Computed values

Q: What does the Boltzmann equation for a metal (r²SCAN, scaled by Ziman's formula, with PBEsol's spin-orbit correction) give for tetragonal BiIn₄Te₃ in No. 139?
A: The phonon-limited resistivity at 77 K by Ziman's formula in r2SCAN, with any correction for spin-orbit coupling is 5.45 μΩ cm.